Computed values

Within r2SCAN+rVV10, Tl3Ag2BiTe4 [C2/m] is found to have a V/N of 31.1 Å³ per atom.
Within r2SCAN, As2 Ba2 Mn2 O2 Zn1 [I4/mmm, tetragonal] is found to have a net spin moment of 0.00 μB/atom.
Li6 O24 P4 V9 [P-3m1, trigonal] was studied in r2SCAN+U, where its V/N equals 9.6 Å³ per atom.
Sb1 Te1 Th1 [P4/nmm, tetragonal] was studied in linear response in PBEsol, where its dimensionless e-ph coupling constant equals 0.28.